BaFe(CO3)2 [R-3m] by r2SCAN => cell volume V (hexagonal axes, 30 atoms) 371.4 Å³
InHfTaC [P$\bar{3}$m1] by MACE-MPA-0 (machine-learned potential) => cell volume V 134.5 Å³, number of atoms in the cell 8
MnCsBr$_{3}$ [P6$_{3}$/mmc] by BLYP => cell volume V 379.6 Å³, number of formula units Z 2
Al$_{4}$In [R$\bar{3}$m] by PET-OMat-S (machine-learned potential) => cell volume V (hexagonal axes) 283.6 Å³, number of atoms in the cell 15
α-Ti [P6$_{3}$/mmc] by PBE => cell volume V (2 atoms) 34.79 Å³
La4AgGa12 [Im-3m] by r2SCAN => cell volume V (34 atoms) 717.7 Å³
Ni4CdB4 [Immm] by r2SCAN => cell volume V (Z = 6) 500.6 Å³
Ta2Se8ICl [P1] by rev-vdW-DF2 => cell volume V 306.8 Å³, number of atoms in the cell 12
GeTe$_{2}$ [Pbcn] by HSE06 => cell volume V (12 atoms) 368.4 Å³
Ni9InSn2 [P-6m2] by PBEsol => cell volume V (Z = 1) 163.2 Å³
Sn$_{4}$GaInK$_{2}$ [Cc] by r²SCAN+rVV10 => cell volume V 961.3 Å³, number of formula units Z 4
HfTa$_{2}$C$_{3}$ [Immm] by PBEsol => cell volume V (Z = 2) 135.7 Å³, volume per atom 11.30 Å³